DFT results

Calculations on monoclinic Tl₃PbPu₂Te₆ (C2/m) with r2SCAN+rVV10 yield a cell volume V of 845.5 Å³ and a number of formula units Z of 2. With rev-vdW-DF2, we obtain for monoclinic Ge₂BiO₃ (C2/m) a cell volume V (Z = 4) of 414.7 Å³. Calculations on trigonal V₂Mn₃Ga (P3̄m1) with r2SCAN yield a cell volume V of 81.12 Å³, a number of atoms in the cell of 6 and a volume per atom of 13.52 Å³. Calculations on monoclinic GeSn₂N₄ (P2₁/m) with SCAN yield a cell volume V of 213.6 Å³ and a number of atoms in the cell of 14. Calculations on cubic Sr₂CrVO₆ (Fm3̄m) with r2SCAN+U yield a cell volume V (Z = 4) of 452.8 Å³. Calculations on tetragonal RuNi₃Al₄ (P4/mmm) with PET-OMat-S (machine-learned potential) yield a cell volume V (8 atoms) of 99.46 Å³. With PET-OMAD-S (machine-learned potential), we obtain for Pb3S2Se (P-3m1) a cell volume V of 159.6 Å³ and a number of formula units Z of 1. With r2SCANh, we obtain for trigonal barium antimonate (P3̄1m) a cell volume V (9 atoms) of 141.3 Å³. Calculations on monoclinic Hf₂Ti₃VN₆ (Cm) with PBEsol yield a cell volume V of 239.5 Å³ and a number of atoms in the cell of 24. Calculations on In3GaAl3P7 (R3m) with PET-OMAD-S+D3(BJ) (machine-learned potential) yield a cell volume V (hexagonal axes) of 917.7 Å³, a number of atoms in the cell of 42 and a volume per atom of 21.85 Å³. Calculations on tetragonal Sc₂AsO₂ (I4/mmm) with r2SCAN yield a cell volume V (10 atoms) of 152.7 Å³. Calculations on orthorhombic BaSnTi₂O₇ (Imma) with SevenNet-0 (machine-learned potential) yield a cell volume V of 564.4 Å³, a number of atoms in the cell of 44 and a volume per atom of 12.83 Å³.